tetragonal ZnAl2GeN4 (space group I-42m), Li replacing Zn; r2SCAN with HSE06 band edges (remark: further charges may be stable); unpaired-electron count n_unp at a net charge of 0 1; unpaired-electron count n_unp at a net charge of -1 0.00